An oxygen vacancy (V$_{O}$) in orthorhombic LaSb$_3$O$_9$ (Cmcm, orthorhombic) (16h position, fractional coordinates 0.2, 0.11, 0.1) was studied in r2SCAN with HSE06 band edges (remark: further charges may be stable), where its (0/2+) thermodynamic transition level above the valence band edge equals 2.29 eV and its (0/2+) thermodynamic transition level below the conduction band edge equals 1.23 eV. The carbon–carbon complex (C$_{N}$–C$_{N}$) in h-BN (P6$_3$/mmc, hexagonal) was studied in r²SCAN, where its (0/+) thermodynamic transition level above the valence band edge equals 0.06 eV, its (-/0) thermodynamic transition level above the valence band edge equals 1.59 eV and its (2-/-) thermodynamic transition level above the valence band edge equals 3.32 eV.